Calculated properties

With hybrid DFT (HSE06), we obtain for Na2LiWO3H3 (space group R3) a mean atomic volume of 12 Å3/atom. Calculations on Ag3CuF7 (space group Cm) with DFT (r2SCAN) yield a mean atomic volume of 13 Å3/atom.